Formula	Space group	Theory	Result
Sr2ZrPbO6	#87	MACE-MPA-0 (machine-learned potential)	volume of the unit cell (Z = 2) 296.0 Å³; volume per atom 14.80 Å³
Cs4TeSSe4	#8	r2SCAN	volume of the unit cell 794.7 Å³; number of formula units Z 2; volume per atom 39.74 Å³
Ti3S3Se2Te	#146	r²SCAN+D3(BJ)	volume of the unit cell (hexagonal axes, 27 atoms) 580.3 Å³; volume per atom 21.49 Å³
TiV6Mn2	#12	MACE-MPA-0 (machine-learned potential)	volume of the unit cell (Z = 2) 234.1 Å³